Computed values

formula  theory  remark  result  experiment
SrMg2N2(0001)/Zn2SnO4(101) [spinel (111)] junction  r2SCAN+rVV10 with HSE06 band edges  -  VBO (SrMg2N2 − Zn2SnO4) 2.61 eV; CBO (SrMg2N2 − Zn2SnO4) 2.74 eV  -
PtS(112)/MgTiO3(01-12) junction  r2SCAN+rVV10 with HSE06 band edges  -  VBO (PtS − MgTiO3) 3.08 eV; CBO (PtS − MgTiO3) -0.623 eV  -
SrO2(001)/SnO2(100) junction  r2SCAN+rVV10 with HSE06 band edges  -  VBO (SrO2 − SnO2) 2.24 eV; CBO (SrO2 − SnO2) 4.09 eV  -
CaO(100)/Ge(110) junction, fit 2  r2SCAN+rVV10 with HSE06 band edges  -  VBO (CaO − Ge) -2.56 eV; CBO (CaO − Ge) 2.08 eV  -
MgO(100)/KYS2(10-14) junction  r2SCAN+rVV10 with HSE06 band edges  -  VBO (MgO − KYS2) -0.540 eV; CBO (MgO − KYS2) 2.90 eV  -
CuCl(110)/AlP(110) junction  r2SCAN+rVV10  this method missed its lab check  VBO (CuCl − AlP) 0.76 eV; CBO (CuCl − AlP) -0.23 eV  -
Ge4As2Te7(0001)/GaAs(111)B junction  r2SCAN+rVV10 with HSE06 band edges  -  VBO (Ge4As2Te7 − GaAs) -0.109 eV; CBO (Ge4As2Te7 − GaAs) -1.25 eV  -
InGaP2(112) [zincblende (110)]/AlInAs2(112) [zincblende (110)] junction, fit 2  r2SCAN+rVV10  not checked against measurements  VBO (InGaP2 − AlInAs2) -0.19 eV; CBO (InGaP2 − AlInAs2) 0.07 eV  -
CoAl2O4(100)/Ca3WO6(001) junction  r2SCAN+rVV10 with HSE06 band edges  -  VBO (CoAl2O4 − Ca3WO6) 0.56 eV; CBO (CoAl2O4 − Ca3WO6) 1.03 eV  -
rhombohedral Al2O3(11-23)/RbI(100) junction  r2SCAN+rVV10 with HSE06 band edges  -  VBO (Al2O3 − RbI) -1.08 eV; CBO (Al2O3 − RbI) 2.51 eV  -
AlSb(110)/AgAlTe2(110) junction  r2SCAN+rVV10  not checked against measurements  VBO (AlSb − AgAlTe2) 0.40 eV; CBO (AlSb − AgAlTe2) 0.08 eV  -
CdTe(100)/Mg3NF3(100) junction  r2SCAN+rVV10 with HSE06 band edges  -  VBO (CdTe − Mg3NF3) 1.71 eV; CBO (CdTe − Mg3NF3) -2.48 eV  -
MgSb2O6(100)/PbSe(100) junction  r2SCAN+rVV10 with HSE06 band edges  -  VBO (MgSb2O6 − PbSe) -3.36 eV  -
CaMg2As2(0001)/BiCuS2(001) junction  r2SCAN+rVV10 with HSE06 band edges  -  VBO (CaMg2As2 − BiCuS2) 1.17 eV; CBO (CaMg2As2 − BiCuS2) 1.81 eV  -
CaP(10-10)/Sb2Se3(100) junction  r2SCAN+rVV10 with HSE06 band edges  -  VBO (CaP − Sb2Se3) 0.293 eV; CBO (CaP − Sb2Se3) -0.0212 eV  -
I4/mmm KAgO(110) on P63/mmc MoTe2(0001)  r2SCAN+rVV10 with HSE06 band edges  -  VBO (KAgO − MoTe2) 0.159 eV; CBO (KAgO − MoTe2) 1.91 eV  -
Bi2O2Se(103)/Ge3N4(10-10) junction  r2SCAN+rVV10 with HSE06 band edges  -  VBO (Bi2O2Se − Ge3N4) 0.41 eV  -
Pnma BaCO3(101) on P-1 HfZrO4(001) [baddeleyite (001)]  r2SCAN+rVV10 with HSE06 band edges  -  VBO (BaCO3 − HfZrO4) -0.652 eV; CBO (BaCO3 − HfZrO4) 0.245 eV  -
SrWO4(112)/KLuS2(0001) junction  r2SCAN+rVV10 with HSE06 band edges  -  VBO (SrWO4 − KLuS2) -5.20 eV; CBO (SrWO4 − KLuS2) -2.53 eV  -
BeS(110)/K2PtS2(001) junction, fit 3  r2SCAN+rVV10 with HSE06 band edges  -  VBO (BeS − K2PtS2) -3.17 eV; CBO (BeS − K2PtS2) -1.50 eV  -
InGaSb2(100) [zincblende (110)]/GaSb(110) junction  hybrid DFT (HSE06)  not checked against measurements  VBO (InGaSb2 − GaSb) 0.12 eV; CBO (InGaSb2 − GaSb) -0.41 eV  -
CuInSe2(110)/AlInP2(100) [zincblende (110)] junction  r2SCAN+rVV10  not checked against measurements  VBO (CuInSe2 − AlInP2) 0.58 eV; CBO (CuInSe2 − AlInP2) -1.20 eV  -
Si3Ge(110) [diamond structure (100)]/Si(100) junction, fit 2  r2SCAN+rVV10 with HSE06 band edges  not checked against measurements  VBO (Si3Ge − Si) 0.26 eV; CBO (Si3Ge − Si) -0.03 eV  the interface of Si with Si0.75Ge0.25: conduction band offset = 0 eV (in size, film, strained, on unstrained Si (y = 0), error 60 meV, in situ x-ray photoemission); the interface of Si0.75Ge0.25 with Si: valence band offset = 0.13 eV (Si0.75Ge0.25's edge is the higher)
AlInAs2(100) [zincblende (110)]/CuAlTe2(110) junction  hybrid DFT (HSE06)  not checked against measurements  VBO (AlInAs2 − CuAlTe2) -0.21 eV; CBO (AlInAs2 − CuAlTe2) -0.91 eV  -